* TaFeTe2 (P3m1), spins parallel: r2SCAN+D3(BJ) magnetization M 0.2 μB/atom
* Cd31PoSe24S8 (Cm): HSEsol magnetization M 0.0 μB/atom
* monoclinic NiAgP4O12 (C2/c): r2SCAN+U magnetization M 0.0 μB/atom
* VAu2 (Cmcm): B3LYP (remark: in its own antiferromagnetic order) magnetization M 0.0 μB/atom
* tetragonal Ag5Ni4 (I4/mmm): mTASK magnetization M 0.3 μB/atom
* tetragonal GaNi2Fe (P4/mmm), external pressure of 2.5 GPa: mTASK magnetization M 1.0 μB/atom; vs measured: GaNi2Fe (orthorhombic martensite) at ambient pressure: saturation moment per atom 0.792 μB (5 K)
* orthorhombic MgDyRbSe3 (Cmcm): DFT (r2SCAN) (remark: 4f moments left out) magnetization M 0.0 μB/atom
* Mg3Ni2Fe7O15F (R3m): DFT (r2SCAN) (remark: the magnetic order is undecided) magnetization M 0.5 μB/atom
* orthorhombic PdPt4Cr (Pmmm): r2SCAN+rVV10 magnetization M 0.3 μB/atom
* monoclinic RhRuCr2 (Cm): DFT (r2SCAN) magnetization M 0.0 μB/atom
* cubic RhSbS (P213): r2SCAN+D4 magnetization M 0.0 μB/atom
* monoclinic RuBaTl2F8 (P2/m): DFT (r2SCAN) magnetization M 0.0 μB/atom
* orthorhombic GaMg2CuS4 (Pmn21): hybrid DFT (HSE06) magnetization M 0.0 μB/atom
* orthorhombic CrLiCl4 (Imma): r2SCAN+U magnetization M 0.0 μB/atom
* rhombohedral AlScCO (R-3m): r2SCAN+rVV10 magnetization M 0.0 μB/atom
* rhombohedral Th2C (R-3m): DFT (r2SCAN) magnetization M 0.1 μB/atom
* triclinic RuCoBaO5 (P-1): r2SCAN+U magnetization M 0.1 μB/atom
* tetragonal PtCr2WC (P4/mmm): HSE03 magnetization M 0.0 μB/atom
* tetragonal AuPd6Fe (P4/mmm): TM magnetization M 0.6 μB/atom
* VMoO5 (P4/n): AM05 (remark: in its own antiferromagnetic order) magnetization M 0.0 μB/atom
* tetragonal Pt5Mn (P4/mmm): DFT (r2SCAN) magnetization M 0.0 μB/atom
* orthorhombic AlInSb2 (Pna21): r2SCAN+rVV10 magnetization M 0.0 μB/atom
* orthorhombic GaNi2Y2 (Immm): DFT (r2SCAN) magnetization M 0.0 μB/atom
* rhombohedral Re3FeTiSc (R3m): DFT (PBEsol) magnetization M 0.4 μB/atom